Compound, Symmetry, Functional, Result
LiMg6MnO8, P4/mmm, MACE-MPA-0 (machine-learned potential), unit-cell volume 155.1 Å³; number of formula units Z 1; volume per atom 9.694 Å³
Sc12Co6In, Im-3, r²SCAN, conventional cell volume 727.3 Å³; number of atoms in the cell 38
KInS2, C2/c, r²SCAN, unit-cell volume 1818 Å³; number of formula units Z 16
MgSn2Se3, P-3m1, GGA-PBEsol, cell volume 147.7 Å³; number of formula units Z 1; volume per atom 24.61 Å³